La$_2$Pd$_2$S (P$\bar{3}$m1, no. 164)
functional: DFT (r2SCAN)
volume of the unit cell (5 atoms): 129.0 Å³

Sn2OS3 (P63mc)
functional: r2SCAN+rVV10
volume of the conventional unit cell (Z = 2): 240.5 Å³
volume per atom: 20.04 Å³

CuNiSbS$_3$ (P2$_1$2$_1$2$_1$, no. 19)
functional: r2SCAN+rVV10
cell volume (Z = 4): 440.3 Å³

ErPdGa (Pnma, no. 62)
functional: DFT (r2SCAN)
volume of the unit cell: 228.2 Å³
number of atoms in the cell: 12

Sc$_2$RuZn$_4$ (P4/nmm, no. 129)
functional: DFT-PBEsol
volume of the conventional unit cell (Z = 2): 219.4 Å³

CsCl-type HfRu
functional: DFT (r2SCAN)
conventional cell volume (Z = 1): 33.66 Å³

GeSb2Se2Te2 (R-3m)
functional: DFT (LDA)
unit cell volume (hexagonal axes, 21 atoms): 541.4 Å³
volume per atom: 25.78 Å³

Rh$_2$In$_2$Sn (P$\bar{3}$m1, no. 164)
functional: DFT (r2SCAN)
unit cell volume (Z = 1): 95.65 Å³

Pb2TiSnO6 (P4/mmm)
functional: DFT-PBEsol
volume of the conventional unit cell (Z = 1): 128.2 Å³

TaRuCN (P$\bar{6}$, no. 174)
functional: DFT-PBEsol
cell volume V: 131.7 Å³
number of atoms in the cell: 12

Sn9Si (R3m)
functional: DFT-PBEsol
conventional cell volume (hexagonal axes): 998.8 Å³
number of formula units Z: 3

Cu3Au-type Pt$_3$Zn
functional: AM05
volume of the conventional unit cell: 57.79 Å³
number of formula units Z: 1
volume per atom: 14.45 Å³

TlGa$_2$Al$_3$As$_6$ (P3m1, no. 156)
functional: GFN1-xTB (tight binding)
conventional cell volume (Z = 1): 292.7 Å³
volume per atom: 24.39 Å³

Li6Ag2Sn (R-3m)
functional: DFT-PBEsol
volume of the unit cell (hexagonal axes): 436.0 Å³
number of atoms in the cell: 27
volume per atom: 16.15 Å³

ordered Sn$_{0.2}$Si$_{0.8}$C (P3m1, no. 156)
functional: GFN1-xTB (tight binding)
unit cell volume (10 atoms): 116.6 Å³

ordered Si$_{0.5}$Ge$_{0.5}$ (I$\bar{4}$m2, no. 119)
functional: DFT (LDA)
unit cell volume: 65.19 Å³
number of atoms in the cell: 4

InGa$_6$P$_7$ (R3m, no. 160)
functional: hybrid DFT (HSE06)
unit cell volume (hexagonal axes, 42 atoms): 887.5 Å³

ordered Cd$_{0.25}$Zn$_{0.75}$Te (R3m, no. 160)
functional: DFT (LDA)
unit cell volume (hexagonal axes, 24 atoms): 691.9 Å³

Ba3InSb3 (Cmce)
functional: r2SCAN+rVV10
unit cell volume (Z = 8): 2251 Å³
volume per atom: 40.20 Å³

Pd$_4$AgCuIn$_2$ (Pm, no. 6)
functional: DFT-PBEsol
conventional cell volume: 124.9 Å³
number of formula units Z: 1

SrNbVO$_6$ (P2$_1$2$_1$2$_1$, no. 19)
functional: DFT (r2SCAN)
unit cell volume: 452.5 Å³
number of formula units Z: 4
volume per atom: 12.57 Å³

Ca4Au2Se (P21/m)
functional: DFT-PBEsol
volume of the unit cell (Z = 2): 398.3 Å³
volume per atom: 28.45 Å³

TiMoS4 (Cm)
functional: r2SCAN+D3(BJ)
unit cell volume (Z = 4): 437.8 Å³

In$_6$WO$_{12}$ (R$\bar{3}$, no. 148)
functional: PET-OMAD-S (machine-learned potential)
cell volume V (hexagonal axes): 704.5 Å³
number of formula units Z: 3

Ag2In (P63/mmc)
functional: DFT (r2SCAN)
cell volume V (6 atoms): 114.6 Å³

TaVSi$_4$ (Cm, no. 8)
functional: PET-MAD-S 1.6 (machine-learned potential)
unit cell volume (12 atoms): 180.9 Å³

W$_2$Co (I4/mcm, no. 140)
functional: SevenNet-l3i5 (machine-learned potential)
cell volume V: 170.1 Å³
number of atoms in the cell: 12

Ti6InGaN2 (P4/mmm)
functional: DFT (r2SCAN)
cell volume V (10 atoms): 142.1 Å³
volume per atom: 14.21 Å³

K$_2$AgVTe$_4$ (Fddd, no. 70)
functional: PET-OMat-S+D3(BJ) (machine-learned potential)
volume of the conventional unit cell: 2076 Å³
number of atoms in the cell: 64

NaLiSe$_2$ (P3m1, no. 156)
functional: DFT (LDA)
unit cell volume: 334.7 Å³
number of formula units Z: 4
volume per atom: 20.92 Å³

FeCo3N (R-3m)
functional: DFT-PBEsol
unit-cell volume (hexagonal axes): 150.1 Å³
number of atoms in the cell: 15

MgMn$_4$O$_8$ (Cm, no. 8)
functional: r2SCAN+U
volume of the unit cell (Z = 2): 269.4 Å³
volume per atom: 10.36 Å³